Co13Mn2Y3 (Cmmm, no. 65)
functional: DFT-r2SCAN
net spin moment: 1.5 μB/atom

Ta2Pt2GaAl (Cmcm)
functional: DFT-HSE06
net spin moment: 0.0 μB/atom

SnPtY (F-43m, no. 216)
functional: DFT-r2SCAN
net spin moment: 0.0 μB/atom

Al2SnSe4 (Cccm)
functional: r2SCAN+rVV10
net spin moment: 0.0 μB/atom

AgNaF4 (C2/m, no. 12)
functional: DFT-r2SCAN
net spin moment: 0.0 μB/atom

bismuth triiodide (Pnma, no. 62)
functional: DFT-PBE
net spin moment: 0.0 μB/atom

UO2(SeO4) (P21/c)
functional: HSE06+D3
net spin moment: 0.0 μB/atom

Ti2HoKO6 (Cmmm, no. 65)
functional: DFT-r2SCAN
remark: 4f moments left out
net spin moment: 0.0 μB/atom